formula	symmetry	theory	refractive index extrapolated to infinite wavelength	clamped-ion dielectric permittivity ε(∞)	refractive index n (λ = 589 nm)	optical birefringence (λ → ∞)	double refraction for 589 nm light	photon energy hν at the 1 per micron onset of direct absorption [eV]
Ba$_{2}$AgP	R$\bar{3}$m	r2SCAN+rVV10 shifted to the HSE06 gap	3.03	9.15	4.15	0.018	0.248	1.27